According to r2SCAN+rVV10, BiHfInSe (P-3m1) has a unit cell volume of 205.6 Å³ and a number of formula units Z of 2. At the r2SCAN+rVV10 level, AgCs (Fm-3m) shows a unit cell volume of 413.4 Å³ and a number of atoms in the cell of 8. According to PBE+U, Co2Ga3Gd (Cmcm) has a unit cell volume of 387.1 Å³, a number of formula units Z of 4 and a volume per atom of 16.13 Å³. According to DFT-PBEsol, Co2IrNb (P4/mmm) has a unit cell volume of 50.60 Å³ and a number of atoms in the cell of 4. According to DFT (LDA), GaGe2S5Sb (P3m1) has a unit cell volume of 174.7 Å³ and a number of formula units Z of 1. At the r2SCAN+rVV10 level, In3Te2 (R-3m) shows a unit cell volume (hexagonal axes, Z = 18) of 2724 Å³ and a volume per atom of 30.27 Å³. At the B3LYP level, Cu3N (Pm-3m) shows a unit cell volume of 57.83 Å³, a number of atoms in the cell of 4 and a volume per atom of 14.46 Å³. According to SCAN+rVV10, MnTe2 (P-3m1) has a unit cell volume (Z = 1) of 77.28 Å³. At the DFT-r2SCAN level, CaNi2Si (R-3m) shows a unit cell volume (hexagonal axes, Z = 3) of 201.8 Å³. According to DFT-r2SCAN, Sc3As2S (Immm) has a unit cell volume (12 atoms) of 235.4 Å³ and a volume per atom of 19.62 Å³. According to DFT-r2SCAN, CCr2Ga (C2/m) (remark: doubtful) has a unit cell volume (8 atoms) of 94.14 Å³ and a volume per atom of 11.77 Å³. According to DFT-HSE06, Sr2SiO4 (Fddd) has a unit cell volume of 847.1 Å³, a number of formula units Z of 8 and a volume per atom of 15.13 Å³. At the DFT-HSE06 level, LuNaSe2 (R-3m) shows a unit cell volume (hexagonal axes) of 298.1 Å³, a number of formula units Z of 3 and a volume per atom of 24.84 Å³. At the DFT-r2SCAN level, Zn2Al2O5 (C2/m) shows a unit cell volume of 1364 Å³ and a number of formula units Z of 16. At the PET-OMat-S (machine-learned potential) level, AsCoFe (P4/nmm) shows a unit cell volume (6 atoms) of 76.87 Å³. At the MACE-MPA-0 (machine-learned potential) level, AlGaIn2O6 (Cm) shows a unit cell volume of 240.2 Å³ and a number of formula units Z of 2.